First-principles data

According to r2SCAN shifted to the HSE06 gap, barium molybdate (#11) has a threshold energy for direct absorption of 1 per micrometer of 5.63 eV, a calculated absorption onset energy minus bandgap of 0.03 eV, a threshold energy for direct absorption of 10 per micrometer of 5.82 eV, an optical absorption coefficient for vertical transitions at a wavelength of 589 nm of 0.00 per μm and an ideal PCE at 0.5 μm absorber thickness (direct transitions only) of 0.0 %.